DFT results

Task: estimate the a hydrogen-like model (on r2SCAN's band mass) result for interstitial Zn in SnS2 (space group Fd-3m) (remark: a hydrogen-like estimate).
Answer: defect's deepest level, from the nearer band edge 0.17 eV

Task: estimate the a hydrogen-like model (on r2SCAN+rVV10's band mass) result for a Zn_Ga center in Ga₂Ag₂Te₃S (space group C2) (remark: a hydrogen-like estimate).
Answer: defect's deepest level, from the nearer band edge 0.03 eV and dopant acceptor level above the valence-band top 0.03 eV